{"formula": "ZrTi₂Ru₃", "sg": "P4/mmm, #123", "xc": "r²SCAN", "conventional cell volume (6 atoms) [Å³]": 92.51}
{"formula": "TiNbN₂", "sg": "P4/mmm, #123", "xc": "SevenNet-0 (machine-learned potential)", "unit-cell volume [Å³]": 125.1, "number of atoms in the cell": 12, "volume per atom [Å³]": 10.42}
{"formula": "CsDyS₂", "sg": "R3̄m, #166", "xc": "optB86b-vdW", "cell volume (hexagonal axes) [Å³]": 340.7, "number of formula units Z": 3}
{"formula": "BaAuSi₂P₃", "sg": "P2₁/m, #11", "xc": "AM05", "unit cell volume (14 atoms) [Å³]": 318.4}